## Sr2MgCu3Ge4 (No. 115)
DFT (r2SCAN) results
mean Bader charge (Sr): 1.37 e
mean Bader charge (Mg): 1.54 e
mean Bader charge (Cu): -0.31 e
mean Bader charge (Ge): -0.84 e

## Bi2ZnS4 (No. 227)
r²SCAN+rVV10 results
bulk over shear modulus: 2.94
longitudinal sound speed: 4.16 km/s
transverse sound speed: 2.01 km/s
mean sound speed: 2.26 km/s
Debye temperature: 231 K
minimum lattice thermal conductivity: 0.54 W/(m K)

## Mg2Ag5In (No. 55)
DFT (r2SCAN) results
energy of formation: -0.1 eV per atom

## Sr2AlBiO6 (No. 87)
SCAN results
mean electron mass: 0.37 electron masses

## Ca6ZrO8 (No. 225)
DFT-PBEsol results
volume: 14 Å³ per atom

## BaZrSe2S (No. 123)
r²SCAN+rVV10 results
calculated least direct gap: 0.87 eV

## hexagonal La2O3 (P-3m1)
DFT (r2SCAN) results
rms displacement at 298 K (La, c): 0.075 Å
rms displacement at 298 K (La, perpendicular to c): 0.077 Å
rms displacement at 298 K (O, c): 0.104 Å
rms displacement at 298 K (O, perpendicular to c): 0.099 Å

## W3Mo4 (No. 139)
DFT (r2SCAN) results
unscreened plasma energy of free electrons: 7.53 eV
lowest plasmon: 10.79 eV
sunlight absorbed by an opaque piece: 36 %
daylight through a 10 nm film: 15 %
width of hyperbolic range: 0.00 eV
mean interband ε2 from 800 to 2500 nm: 21

## wolframite-type GaTaO4
r²SCAN+U results
volume: 11 Å³ per atom

## C20H16N2O8 (No. 2)
r²SCAN+rVV10 shifted to the HSE06 gap results
onset of direct absorption at 1 per μm: 2.79 eV
calculated onset above band gap: 0.12 eV
onset of direct absorption at 10 per μm: 2.90 eV
direct absorption at 589 nm: 0.00 per μm
efficiency of an ideal solar cell 0.5 μm thick by direct absorption: 6.5 %

## KAg3S2 (No. 227)
hybrid DFT (HSE06) results
calculated band gap: 2.3 eV

## TeS2 (Fdd2)
DFT (r2SCAN) results
lowest optical phonon at the zone centre (negative if imaginary): 70.78 cm⁻¹
mean electronic relative permittivity: 9.239
long-wavelength refractive index (mean over directions): 3.040

## CdTe4 (No. 84)
r²SCAN+rVV10 results
density: 5.57 g/cm³
cohesive energy: 2.29 eV/atom

## Be5Te4Se (No. 119)
r²SCAN+rVV10 results
net moment: 0.0 μB per atom

## BaPd3Rh4O12 (No. 204)
DFT (r2SCAN) results
mean Bader basin volume (Ba): 18.3 Å³
mean Bader basin volume (Pd): 13.2 Å³
mean Bader basin volume (Rh): 11.0 Å³
mean Bader basin volume (O): 9.8 Å³

## Ca4N2Se (No. 227)
hybrid DFT (HSE06) results
calculated least direct gap: 2.53 eV
calculated band gap with spin-orbit coupling: 2.52 eV

## BaGdAuSe3(011) surface (No. 63), terminated by Au over Se, from the bulk band edges
r²SCAN+rVV10 results
surface ionization energy: 5.4 eV

## SrCo2Fe(PO4)3 (No. 74)
r²SCAN+U results
energy above hull: 0.0 meV/atom
density: 3.99 g/cm³

## spinel MgSc2Se4 (Fd-3m)
r²SCAN with HSE06 band edges results
p type limit above valence band: -0.04 eV
n type limit below conduction band: -0.30 eV

## La5Si2Te (No. 69), point defect Te_Si^0 (site 1 of 2), 32-atom cell, μi = μi(pure element)
SCAN+rVV10 results
remark: doubtful: it includes the strain energy of another functional's geometry
defect formation energy: -1.3 eV

## Ca2Rh3IrGa4 (P-4m2)
DFT (r2SCAN) results
plasma frequency: 3.64 eV
rms Fermi velocity: 5.24 ×10⁵ m/s
resistivity times mean free path: 20.2 ×10⁻¹⁶ Ω m²
lowest plasma frequency: 2.57 eV
highest plasma frequency: 4.07 eV
resistivity times mean free path along best axis: 16.4 ×10⁻¹⁶ Ω m²

## Zn2(SeO4)(TeO3) (No. 4)
DFT (r2SCAN) results
calculated gap slope with log volume: -0.72 eV
calculated least direct gap slope with log volume: 0.06 eV

## Cs2PdSe2 (No. 71)
r²SCAN+rVV10 results
energy above hull: 0.0 meV/atom
cohesive energy: 3.36 eV/atom
density: 5.56 g/cm³

## Ca3Ni6PdPt2 (R-3m)
DFT (r2SCAN) results
site moments (Ni): 0.55 μB
site moments (Pd): 0.05 μB
site moments (Pt): 0.17 μB

## WB2/AlN(000-1) metal-semiconductor junction
r²SCAN with HSE06 band edges results
remark: this method failed its lab check
electron barrier: 1.76 eV
hole barrier: 3.84 eV

## NiRhO4 (No. 10)
hybrid DFT (HSE06) results
calculated band gap: 0.0 eV

## hexagonal LaBr3 (P63/m), holes
HSE06+SOC results
highest power factor over relaxation time (300 K): 9.5 ×10¹⁰ W/(m K² s)
highest power factor over relaxation time (600 K): 20 ×10¹⁰ W/(m K² s)
highest power factor over relaxation time (900 K): 25 ×10¹⁰ W/(m K² s)

## La2O2(CN2) (P63/mmc)
DFT (r2SCAN) results
bulk modulus: 105 GPa

## K4NaNp3O8 (No. 166), Np-237 Moessbauer spectrometry
DFT (r2SCAN) results
isomer shift against NpAl2 (Np): 3 mm/s

## CdZnTe2(112) [zincblende (110)]/BaSnF6(01-12)
r²SCAN+rVV10 results
work of separation: 0.289 J/m²
shortest distance across: 2.11 Å
interface dipole: -0.178 eV

## MnPd7 (No. 225)
DFT (r2SCAN) results
net moment: 0.8 μB per atom

## Cr4Mn5Al (No. 123)
DFT (r2SCAN) results
mean interband ε2 from 800 to 2500 nm: 22